DFT results

Crystal  Symmetry  Method  Result
Hf5NiSb3  P63/mcm  r2SCAN+rVV10  unit cell volume (Z = 2) 355.1 Å³
Cs2Te2  Pbam  r2SCAN+rVV10  cell volume 349.9 Å³; number of formula units Z 2
YAl7Si16O40(O2)4  P1  r2SCAN+rVV10  unit cell volume 886.3 Å³; number of atoms in the cell 72
GeIn3SbS7  P3m1  rVV10  cell volume 278.3 Å³; number of atoms in the cell 12; volume per atom 23.19 Å³
MgZnSnO4  Imma  r2SCAN  volume of the unit cell 326.5 Å³; number of formula units Z 4; volume per atom 11.66 Å³
Sr3AgAu2  Cmmm  r2SCAN  unit cell volume (Z = 2) 337.8 Å³
MgMoTeO6 (magnesium telluromolybdate)  P312  r2SCAN  cell volume 106.6 Å³; number of atoms in the cell 9
NaScCdH6  P-6  SevenNet-l3i5 (machine-learned potential)  volume of the unit cell (Z = 1) 96.37 Å³